DFT results

[r2SCAN+rVV10 with HSE06 band edges] Fm-3m BaO(100)/P4/nmm BaHCl(001) interface: valence band step from BaHCl to BaO = 2.21 eV, conduction band step from BaHCl to BaO = 1.00 eV
[r2SCAN+rVV10 with HSE06 band edges] P-3m1 Pr2O2Se(0001) on R-3m Sb2Te2Se(0001) (remark: 4f levels left out): valence band step from Sb2Te2Se to Pr2O2Se = -0.182 eV, conduction band step from Sb2Te2Se to Pr2O2Se = 2.61 eV
[r2SCAN+rVV10 with HSE06 band edges] Fd-3m Si(111) on Fm-3m K2PdCl6(111): valence band step from K2PdCl6 to Si = 0.80 eV
[r2SCAN+rVV10 with HSE06 band edges] Pna2_1 ZnCl2(010)/P6_3/mmc MoTe2(0001) interface: valence band step from MoTe2 to ZnCl2 = -3.87 eV, conduction band step from MoTe2 to ZnCl2 = 0.492 eV
[r2SCAN+rVV10 with HSE06 band edges] R3m InSe(0001)/P-3m1 CaMg2N2(0001) interface: valence band step from CaMg2N2 to InSe = -0.97 eV, conduction band step from CaMg2N2 to InSe = -3.15 eV
[r2SCAN+rVV10 with HSE06 band edges] F-43m BAs(111)B on P63mc CdBr2(0001) [4H polytype]: valence band step from CdBr2 to BAs = 2.32 eV, conduction band step from CdBr2 to BAs = 0.191 eV
[r2SCAN+rVV10 with HSE06 band edges] Pnma NdScO3(101)/P4_2/ncm AuBr(001) interface (remark: 4f levels left out): valence band step from AuBr to NdScO3 = -0.939 eV, conduction band step from AuBr to NdScO3 = 2.68 eV
[r2SCAN+rVV10 with HSE06 band edges] P-3m1 Ba5Nb4O15(0001) on R-3 MgPdF6(0001): valence band step from MgPdF6 to Ba5Nb4O15 = 1.47 eV, conduction band step from MgPdF6 to Ba5Nb4O15 = 1.33 eV